Computed values

ZnBi₂O₆ [P4₂/mnm, No. 136] | SevenNet-l3i5 (machine-learned potential) | unit cell volume (Z = 2): 243.1 Å³
Cd₃GeTe₄ [Pm-3m, No. 221] | DFT (PBEsol) | unit cell volume (Z = 1): 213.0 Å³
Y₂ScRu₃ [Cmmm, No. 65] | DFT (r2SCAN) | unit cell volume: 442.1 Å³ | number of formula units Z: 4
In2Ga2PAs3 [Fmm2] | hybrid DFT (HSE06) | unit cell volume (32 atoms): 797.3 Å³